| crystal | symmetry | case | functional | remark | result |
|---|---|---|---|---|---|
| Al5N2P3 | R3m | -0.8% uniaxial strain along [11-20] | GGA-PBEsol | - | average volume per atom 16.0 A^3/atom |
| BaBi₂MgSr | Cmc2₁ | - | HSE06 + spin-orbit coupling | - | Seebeck coefficient α at 600 K without doping -21 μV K⁻¹; Seebeck coefficient α at 900 K without doping -35 μV K⁻¹ |
| Rb5TlCl6 | C2/m | - | r2SCAN+rVV10 shifted to the HSE06 gap | - | photon energy at which the direct absorption coefficient reaches 1 μm⁻¹ 5.58 eV; theoretical absorption onset relative to the band gap 0.02 eV; photon energy at which the direct absorption coefficient reaches 10 μm⁻¹ 5.75 eV; α_direct at λ = 589 nm 0.00 per μm; photovoltaic efficiency limit of a 0.5 μm film from direct optical transitions 0.0 % |
| F₆Mg₂Zn | Cmmm | - | DD-r2SCANH with spin-orbit coupling | - | theoretical VBM–CBM gap 11.33 eV |
| NiRuY₂(110) | P4/mmm | 4.7 Å thick film | HSE | doubtful | electronic DOS in a window of about ±0.2 eV centered on the Fermi energy 0.550 states/eV per atom |
| SSb₃Zr₅ | P6₃/mcm | dilute-limit Si incorporation | r²SCAN | it replaces Sb; with a chemical potential of -0.97 eV for the replaced atom | solution enthalpy referenced to the pure solute element -0.99 eV |
| Ag₅AsO₄Se | P4/nmm | - | r²SCAN | - | position of the strongest infrared absorption band 774 1/cm; highest infrared intensity among the vibrational modes 1306 km/mol; infrared intensity sum 4197 km/mol; maximum polar LO phonon wavenumber 821 1/cm |
| Ge₅N₈Si | Pm | sheared by +3.6% between the [001] and [010] axes | GW (G0W0@r2SCAN) | - | theoretical min. direct gap 4.613 eV |